{"formula": "TiAgF5", "sg": "Immm", "xc": "r2SCAN", "formation energy relative to the convex hull [meV atom⁻¹]": 5, "cohesive energy Ec [eV/atom]": 4.67, "density [g/cc]": 3.77}
{"formula": "KSeCN", "sg": "P2_1/c", "xc": "r2SCAN+rVV10", "formation energy relative to the convex hull [meV atom⁻¹]": 153, "cohesive energy Ec [eV/atom]": 4.45, "density [g/cc]": 2.57, "experiment": "density 2.347 g/cm³"}
{"formula": "ScRbGeCl6", "sg": "P312", "xc": "r2SCAN+rVV10", "formation energy relative to the convex hull [meV atom⁻¹]": 39, "cohesive energy Ec [eV/atom]": 3.83, "density [g/cc]": 2.52}
{"formula": "GdBrCl2", "sg": "C2/m", "xc": "r2SCAN+rVV10", "formation energy relative to the convex hull [meV atom⁻¹]": 52, "cohesive energy Ec [eV/atom]": 4.55, "density [g/cc]": 3.96}